First-principles data

Cr3Al2Ge4 (space group C2), double counting: fixed, bands: r2scan, kelvin: 600
functional: r²SCAN+DMFT at 600 K with a fixed double counting
resistivity's change with a tenth of the assumed scattering rate: 38 %
paramagnet's electronic thermal conductivity at 600 K by DMFT: 5.1 W/(m K)